compound; space group; method; result
Y-Mg-Sn compound Y4MgSn4; Pnma; DFT-r2SCAN; "unit cell volume 967.0 Å³; number of atoms in the cell 36"
Al4As4CdSe; Imm2; DFT-r2SCAN; "volume of the unit cell 476.4 Å³; number of atoms in the cell 20; volume per atom 23.82 Å³"
HfTiWC; P-6m2; MACE-MPA-0 (machine-learned potential); "unit cell volume 120.0 Å³; number of formula units Z 2"
magnesite (CMgO3); R-3c; DFT-PBE; "volume of the unit cell (hexagonal axes) 289.8 Å³; number of formula units Z 6; volume per atom 9.660 Å³"
strontium scandium tantalum oxide (Sr2ScTaO6); P4/mmm; DFT (LDA); cell volume (10 atoms) 128.8 Å³
cerium chromium tantalum oxide (CeCrTaO6); Cm; DFT-PBE; "unit cell volume 238.7 Å³; number of formula units Z 2"
dysprosium yttrium nitride (DyYN2); P4/mmm; MACE-MPA-0 (machine-learned potential); "unit cell volume 59.21 Å³; number of atoms in the cell 4; volume per atom 14.80 Å³"
CN2TiV2; P3m1; r2SCAN+rVV10; "unit cell volume 54.79 Å³; number of atoms in the cell 6"
Cd2Zn4S3Te3; P3m1; PET-OMAD-S (machine-learned potential); volume of the conventional unit cell (12 atoms) 303.9 Å³
Hf-Co-Al compound Hf2Co3Al; P6_3/mmc; SevenNet-l3i5 (machine-learned potential); "volume of the conventional unit cell (Z = 2) 170.5 Å³; volume per atom 14.21 Å³"
Ag-Cu-Al compound AgCu2Al; F-43m; rev-vdW-DF2; "conventional cell volume (Z = 4) 226.6 Å³; volume per atom 14.16 Å³"
tantalum copper silicide (TaCuSi); P6_3/mmc; DFT-HSE06; "unit-cell volume 84.72 Å³; number of formula units Z 2"
yttrium magnesium oxide (Y3MgO); Pm-3m; DFT-r2SCAN; "volume of the conventional unit cell 113.0 Å³; number of formula units Z 1"
O2SSe5Si4; C2; DFT-r2SCAN; unit-cell volume (24 atoms) 556.4 Å³
Y-Pd-Zn compound YPdZn; P-62m; DFT-r2SCAN; volume of the unit cell (Z = 3) 175.5 Å³
Au-In compound AuIn3; Pm-3n; DFT-PBEsol; "unit cell volume 183.7 Å³; number of formula units Z 2"